Simulation summary

* GaAs0.3125Sb0.6875/In0.6875Al0.3125As0.875Sb0.125 on GaAs0.3125Sb0.6875(001): HSE06 with spin–orbit coupling electron barrier from GaAs0.3125Sb0.6875 into In0.6875Al0.3125As0.875Sb0.125 -0.290 eV, hole barrier from GaAs0.3125Sb0.6875 into In0.6875Al0.3125As0.875Sb0.125 0.443 eV, theoretical energy gap of GaAs0.3125Sb0.6875 0.605 eV, theoretical energy gap of In0.6875Al0.3125As0.875Sb0.125 0.758 eV
* Cu2PtHf3 (space group P-3m1, #164): DFT-r2SCAN imaginary part of the dielectric constant due to interband transitions at 0.5 eV 81, imaginary part of the dielectric constant due to interband transitions at 0.75 eV 47, imaginary part of the dielectric constant due to interband transitions at 1 eV 45, imaginary part of the dielectric constant due to interband transitions at 1.25 eV 34, imaginary part of the dielectric constant due to interband transitions at 1.5 eV 23, imaginary part of the dielectric constant due to interband transitions at 2 eV 13
* LiRh2Si2 (space group P4/mbm), holes: r2SCAN with spin–orbit coupling (remark: The undoped crystal's own electrons and holes change the coefficient by 10 μV/K or more up to 10²¹ per cm³ at 300 K, up to 10²¹ at 600 K and up to 10²¹ at 900 K, and the second set's often at heavier doping and lower temperature too. Those values hang on the overlap, and on giving electrons and holes the same relaxation time. HSE06 gives these bands no gap) absolute Seebeck coefficient S(T = 600 K) at doping level N = 1e+18 cm⁻³ 5 μV K⁻¹, absolute Seebeck coefficient S(T = 600 K) at doping level N = 1e+19 cm⁻³ 5 μV K⁻¹, absolute Seebeck coefficient S(T = 600 K) at doping level N = 1e+20 cm⁻³ 6 μV K⁻¹, absolute Seebeck coefficient S(T = 600 K) at doping level N = 1e+21 cm⁻³ 7 μV K⁻¹
* Ni2PtCoSi5 (11-20) (space group P3m1, #156), d_slab = 3.7 Å: r2SCAN+rVV10 workfunction 4.54 eV
* Ca6AgAl2 (space group Immm): DFT-r2SCAN closest Al–Al contact distance 2.60 Å, shortest Ca–Al distance 3.15 Å, shortest Ca–Ag distance 3.29 Å
* NbAlO4 (space group C2/c, #15): vdW-DF-cx atomic volume 9.5 A^3/atom
* ZnGeAsP (space group I212121), at 300 K: DFT-r2SCAN wavenumber below which vibrational modes carry 50% of the heat current 45 cm⁻¹, wavenumber below which vibrational modes carry 90% of the heat current 101 cm⁻¹
* Al5CoMo (space group P4/mmm, #123): DFT-PBEsol atomic volume 14.7 A^3/atom
* Ir(111) on a zircon-structured HfSiO4(100) substrate: r2SCAN+rVV10 (remark: this method failed a lab check: a work of adhesion's change between two substrates) work of interfacial separation per unit area 1.08 J m⁻², interfacial work of adhesion (bounded above by 2γ of the metal) 1.08 J m⁻², contact angle θ 129 degrees
* InHg2NaS4 (space group I-42m, #121): r2SCAN+rVV10 electron effective mass in the ab plane 0.15 mₑ, electron effective mass along the c axis 0.16 mₑ
* WTaS5 (space group C2/c, #15), 4.5 GPa: DFT-PBEsol atomic volume 20.0 A^3/atom
* C15 NbCr2 (space group Fd-3m), -2.4% uniaxial strain along [110]: AM05 DOS within ~0.2 eV of EF 1.149 states/eV per atom
* Sm2O3 (space group Ia-3, #206): DFT-HSE06 (remark: 4f levels left out) theoretical smallest direct gap 5.30 eV [observed: band gap 5.0 eV (cubic)]
* SnPdF6 (space group R-3, #148): DFT-r2SCAN shortest Sn–F distance 1.98 Å, shortest Pd–F distance 2.17 Å
* PbBaSiS4 (space group P21/m, #11): DFT-HSE06 theoretical electronic band gap 3.38 eV
* ZrLa2S5 (space group Pnma, #62): r2SCAN with spin–orbit coupling intrinsic thermopower at 900 K with a scattering rate proportional to the density of states 120 μV K⁻¹
* ZrAg2Cl6 (space group R-3, #148), (0001) in-plane biaxial strain of -1%: DFT (LDA) theoretical minimum direct energy gap 2.539 eV
* V2CaBa2O8 (01-15) (space group R-3m, #166), terminated by O over 2 O, O and Ba2CaV2, from the bulk band edges: DFT-HSE06 surface ionization energy 7.41 eV
* BiS2 (space group C2/m, #12), 1 GPa: DFT-HSE06 distance from sulfur to the furthest atom in its first coordination sphere 2.809 Å, ΔV/V0 -4.628 %
* alpha-Ta2SrO6, evaluated at temperature T = 300 K: DFT-r2SCAN wavenumber below which vibrational modes carry 50% of the heat current 72 cm⁻¹, wavenumber below which vibrational modes carry 90% of the heat current 195 cm⁻¹
* ScTeBr (space group Pmmn, #59): DFT-r2SCAN E_form -1.66 eV per atom
* RuNb2 (space group I4/mmm, #139): DFT-r2SCAN E_form -0.23 eV per atom
* Cu2SnS3 (space group Imm2): DFT-r2SCAN mean energy of the filled sulfur 3p states measured from the Fermi level -4.59 eV
* Ag6SiO8Se (space group I41/amd, #141): DFT-r2SCAN Pugh ratio (K/G) 3.39, longitudinal elastic wave velocity (vl) 4.20 km/s, shear wave velocity 1.93 km/s, average acoustic velocity 2.18 km/s, TD 269 K, minimum phonon thermal conductivity 0.77 W/m·K
* Zr3Hf2P2Te4 (space group R-3m, #166): r2SCAN+rVV10 shear modulus μ 36.5 GPa, E 91.7 GPa, transverse contraction ratio 0.25, density ρ 7.79 g/cm^3, bulk modulus −V(∂P/∂V) 60.0 GPa, universal anisotropy 0.63
* Ge44Se39Sb17 glass: r2SCAN+rVV10 (remark: a learned potential made the glass; its conductivities tend to be high) k_min(300 K) in the Cahill-Pohl model 0.38 W/m·K, Cahill-Pohl minimum thermal conductivity at high temperature 0.39 W/m·K, longitudinal wave velocity 2.99 km/s, shear wave velocity 1.67 km/s
* Pa2NHSe2 (space group Ibam, #72): DFT-r2SCAN Pa local moment 0.69 μB, N local moment -0.05 μB, H local moment 0.03 μB, Se local moment -0.03 μB
* Al3CO2 (space group R-3m, #166): r2SCAN+rVV10 (remark: the magnetic order is undecided) maximum magnetic moment on an individual atom 0.04 μB, Js 0.11 T, absolute value of the spin polarization at EF 25 %
* Sr3Ge2O7 (space group I4/mmm): DFT-HSE06 theoretical smallest direct gap 3.94 eV, theoretical band gap including spin-orbit coupling 3.38 eV
* Ti6ZnN4 (space group Cmcm, #63): r2SCAN, harmonic maximum phonon frequency (r2SCAN) 628 cm⁻¹, lowest phonon frequency at cell-doubling wave vectors from r2SCAN (negative values denote imaginary modes) 47 cm⁻¹, ω_upper/ω_lower of the lowest phonon gap (r2SCAN, 1 if none) 1.28, r2SCAN harmonic volumetric specific heat at 298 K 2.84 MJ/(m³·K)
* Nd2O3 deposited on 3C-SiC: r2SCAN with hybrid band edges (remark: a learned potential made the glass; this method failed its lab check; 4f levels left out) electron barrier from 3C-SiC into Nd2O3 2.502 eV, hole barrier from 3C-SiC into Nd2O3 0.229 eV
* FeBaTe3 (space group P42/m, #84): DFT-r2SCAN E_form -0.81 eV per atom